Simulation summary

| formula | symmetry | system | functional | remark | result |
|---|---|---|---|---|---|
| chalcopyrite BeGeAs2 | - | Be monovacancy (VBe) | r2SCAN with HSE06 band edges | further charges may be stable | (-1/-2) charge transition level above the VBM 0.59 eV; (-1/-2) charge transition level below the CBM 0.71 eV |
| cuprous tetrachloroaluminate | P-42c | Mg replacing Cu (MgCu) | r2SCAN with HSE06 band edges | - | (+1/-1) charge transition level above the VBM 3.24 eV; (+1/-1) charge transition level below the CBM 1.25 eV |
| Hf2Pd2AlSb (hafnium palladium aluminum antimonide) | I-42d | Te replacing Sb (TeSb) | HSE06 | - | (+1/0) charge transition level above the VBM 0.67 eV; (+1/0) charge transition level below the CBM 0.01 eV |
| Sr2ScGaS5 | Cmc21 | Mg on Sc's site | HSE06 | - | (+1/-1) charge transition level above the VBM 0.68 eV; (+1/-1) charge transition level below the CBM 2.26 eV |
| Mg2P2Se6 | R-3 | Cl on Se's site | HSE06 | - | (+1/0) charge transition level above the VBM 1.18 eV; (+1/0) charge transition level below the CBM 1.82 eV; (0/-1) charge transition level above the VBM 1.28 eV; (0/-1) charge transition level below the CBM 1.72 eV |
| Ti2RhIrAs2 (titanium rhodium iridium arsenide) | Pm | As monovacancy (VAs), site 1b at 0.12 0.5 0.88 | DD-RSH-CAM | further charges may be stable | (+1/0) charge transition level above the VBM 0.53 eV; (+1/0) charge transition level below the CBM 1.04 eV; (0/-1) charge transition level above the VBM 0.72 eV; (0/-1) charge transition level below the CBM 0.84 eV; (-1/-2) charge transition level above the VBM 0.77 eV; (-1/-2) charge transition level below the CBM 0.79 eV |
| barite (barium sulphate) | - | Y replacing Ba (YBa) | HSE06 | - | (+1/-1) charge transition level above the VBM 5.06 eV; (+1/-1) charge transition level below the CBM 3.06 eV; (-1/-3) charge transition level above the VBM 5.99 eV; (-1/-3) charge transition level below the CBM 2.13 eV |
| In2Ti2O7 (indium titanium oxide) | C2/m | native Ti interstitial (Ti_i) | r2SCAN with HSE06 band edges | - | (+4/+3) charge transition level above the VBM 2.81 eV; (+4/+3) charge transition level below the CBM 2.05 eV; (+3/+2) charge transition level above the VBM 3.45 eV; (+3/+2) charge transition level below the CBM 1.41 eV; (+2/+1) charge transition level above the VBM 3.62 eV; (+2/+1) charge transition level below the CBM 1.24 eV |
| Sr2GaAlSe5 | Cmc21 | Al vacancy | HSE06 | further charges may be stable | (-2/-3) charge transition level above the VBM 1.27 eV; (-2/-3) charge transition level below the CBM 1.00 eV |
| Y3CuGeS7 | P63 | Y vacancy | HSE06 | - | (-2/-3) charge transition level above the VBM 1.19 eV; (-2/-3) charge transition level below the CBM 1.67 eV |
| Sr6CaHf(BO3)6 | R-3 | Si replacing B (SiB) | HSE06 | - | (+1/-1) charge transition level above the VBM 4.80 eV; (+1/-1) charge transition level below the CBM 1.67 eV |
| ZnIn2SnP4 (zinc indium tin phosphide) | I-42m | Sb replacing Sn (SbSn) | r2SCAN with HSE06 band edges | - | (+1/0) charge transition level above the VBM 1.16 eV; (+1/0) charge transition level below the CBM 0.30 eV |
| cubic boron nitride | - | C replacing N adjacent to C replacing B (CN–CB) | r2SCAN | - | (+1/0) charge transition level above the VBM -0.15 eV |
| Mg3ZnO4 (magnesium zinc oxide) | P-43m | Li replacing Mg (LiMg) | HSE06 | further charges may be stable | (+1/0) charge transition level above the VBM 0.71 eV; (+1/0) charge transition level below the CBM 3.74 eV; (0/-1) charge transition level above the VBM 1.13 eV; (0/-1) charge transition level below the CBM 3.32 eV |
| Al17O21N3 | P1 | O monovacancy (VO), site 1a at 0.84 0.58 0.82 | r2SCAN with HSE06 band edges | further charges may be stable | (+2/+1) charge transition level above the VBM 2.20 eV; (+2/+1) charge transition level below the CBM 3.67 eV; (+1/0) charge transition level above the VBM 2.80 eV; (+1/0) charge transition level below the CBM 3.06 eV |
| 2H-WS2 | P63/mmc | C on S's site | DD-RSH-CAM | further charges may be stable | (0/-1) charge transition level above the VBM 0.76 eV; (0/-1) charge transition level below the CBM 0.86 eV |